Calculated properties

Pd$_4$Au$_2$Zn$_3$ (No. 12) was studied in r²SCAN, where its Im ε$_{inter}$ at ħω = 3 eV equals 8.4 and its Im ε$_{inter}$ at ħω = 5 eV equals 5.3.
Within PBEsol, TiNb$_2$CoIr$_2$Al$_6$ (No. 65) is found to have a density of electronic states g(E) within roughly 0.4 eV on either side of the Fermi level of 0.394 states/eV per atom, a polycrystalline shear modulus in the Voigt-Reuss-Hill approximation of 96.89 GPa, an isotropic Young's modulus in the Voigt–Reuss–Hill (VRH) scheme of 245.2 GPa, a Γ-point frequency of the computational cell's topmost phonon branch of 393.4 cm⁻¹, an alloy formation enthalpy from the Cmmm parent compounds Ti$_3$CoIr$_2$Al$_6$ and Nb$_3$CoIr$_2$Al$_6$ of -12.81 meV atom⁻¹ and a Hill-averaged Poisson ratio of 0.265.
Tb/ZnTe(110) was studied in r2SCAN with HSE06 band edges (remark: this method failed a lab check: a barrier's change between two contacts on one III–V crystal; this method failed a lab check: a barrier's change between two nitrides or other such compounds on Si or Ge; 4f levels left out), where its n-SBH equals 0.748 eV and its p-SBH equals 1.21 eV.
Sr on Ge's site in diamond-cubic Ge (Fd-3m) was studied in r2SCAN with HSE06 band edges (remark: further charges may be stable), where its number of unpaired electrons (q = 0) equals 0.00 and its number of unpaired electrons (q = -1) equals 1.
Zr$_4$MnRu$_3$ (No. 123) was studied in r2SCAN + SOC, where its magnetization due to electron spin equals 0.16 T.
Within r²SCAN, Ca$_5$Y (No. 8) is found to have a heat of formation of 0.05 eV atom⁻¹.
Within r²SCAN, Hf$_3$Ge$_2$P (No. 71) is found to have an elastic shear modulus of 76.2 GPa, a Young's modulus (Y) of 192 GPa, a Poisson's ratio ν of 0.26, a ρ of 10.3 g/cm3, a bulk modulus under hydrostatic loading of 132 GPa and an A^U of 1.2.
Conduction electrons in spinel cadmium thioaluminate was studied in HSE06 + SOC, where its Seebeck coefficient α for a doping density of 1e+18/cm³ at 900 K equals -637 μV/K, its Seebeck coefficient α for a doping density of 1e+19/cm³ at 900 K equals -440 μV/K, its Seebeck coefficient α for a doping density of 1e+20/cm³ at 900 K equals -249 μV/K and its Seebeck coefficient α for a doping density of 1e+21/cm³ at 900 K equals -97 μV/K.